* hexagonal tantalum disilicide (0001) on an orthorhombic chromium monoboride (111) substrate: r2SCAN+rVV10 work of separation W_sep 4.41 J/m^2, minimum interfacial distance 2.01 Å, work function difference (TaSi2 minus CrB) -0.834 eV